Calculated properties

## cubic perovskite cesium cadmium trichloride
mBJ results
remark: doubtful
directional harmonic mean hole mass ⟨1/m<sub>h</sub>*⟩⁻¹: 0.784 m₀

## cubic caesium auride in Pm-3m, -1.2% uniaxial deformation along [001]
GGA-PBE results
directional harmonic mean hole mass ⟨1/m<sub>h</sub>*⟩⁻¹: 0.148 m₀

## alpha-dilithium oxide
GGA-PBEsol results
directional harmonic mean hole mass ⟨1/m<sub>h</sub>*⟩⁻¹: 1.333 m₀

## Zn2PbTe3 in P3m1
DFT-LDA results
directional harmonic mean hole mass ⟨1/m<sub>h</sub>*⟩⁻¹: 0.363 m₀

## PbSb2O6 in P-31m
AM05 results
directional harmonic mean hole mass ⟨1/m<sub>h</sub>*⟩⁻¹: 0.718 m₀

## chalcopyrite lithium aluminum ditelluride
DFT-LDA results
directional harmonic mean hole mass ⟨1/m<sub>h</sub>*⟩⁻¹: 0.401 m₀

## tetragonal HfO<sub>6</sub>Sr<sub>2</sub>Ti in P4/mmm, -3% uniaxial deformation along [100]
GGA-PBE results
remark: doubtful
directional harmonic mean hole mass ⟨1/m<sub>h</sub>*⟩⁻¹: 1.220 m₀

## cubic AlB<sub>3</sub>N<sub>4</sub> in P-43m
GGA-PBEsol results
directional harmonic mean hole mass ⟨1/m<sub>h</sub>*⟩⁻¹: 0.647 m₀

## oldhamite (calcium monosulfide), at 3 GPa
r2SCAN meta-GGA results
directional harmonic mean hole mass ⟨1/m<sub>h</sub>*⟩⁻¹: 0.493 m₀

## Ge2CO6 in C2, +3% shear strain between [010] and [100]
GGA-PBEsol results
directional harmonic mean hole mass ⟨1/m<sub>h</sub>*⟩⁻¹: 3.584 m₀
E<sub>strain</sub>: 1.067 meV per atom
shear stress: 1.018 GPa

## LuYO3 in P3m1
GGA-PBEsol results
directional harmonic mean hole mass ⟨1/m<sub>h</sub>*⟩⁻¹: 0.866 m₀
G<sub>H</sub>: 47.98 GPa
aggregate Young's modulus Y (VRH): 130.6 GPa
single-crystal elastic constant C11: 264.6 GPa
single-crystal elastic constant C12: 154.8 GPa

## Sr2PBr in R-3m
GLLB-SC results
directional harmonic mean hole mass ⟨1/m<sub>h</sub>*⟩⁻¹: 0.966 m₀

## trigonal Be<sub>2</sub>HgS<sub>3</sub> in P3m1
GGA-PBEsol results
directional harmonic mean hole mass ⟨1/m<sub>h</sub>*⟩⁻¹: 0.527 m₀
G<sub>H</sub>: 38.25 GPa
aggregate Young's modulus Y (VRH): 98.59 GPa
single-crystal elastic constant C11: 118.8 GPa
single-crystal elastic constant C12: 44.39 GPa

## tetragonal BaMo<sub>2</sub>O<sub>8</sub>Pb in I-4
DFT-LDA results
directional harmonic mean hole mass ⟨1/m<sub>h</sub>*⟩⁻¹: 2.030 m₀
mixing enthalpy with respect to I41/a BaMoO<sub>4</sub> and I41/a PbMoO<sub>4</sub>: 6.730 meV per atom

## T2-Al<sub>2</sub>C<sub>2</sub>Mg, +2% uniaxial deformation along [11-20]
mBJ results
remark: doubtful
directional harmonic mean hole mass ⟨1/m<sub>h</sub>*⟩⁻¹: 0.652 m₀

## rhombohedral Li<sub>2</sub>NbO<sub>6</sub>Ta in R-3, -2.4% uniaxial deformation along [0001]
rSCAN results
remark: doubtful
directional harmonic mean hole mass ⟨1/m<sub>h</sub>*⟩⁻¹: 0.867 m₀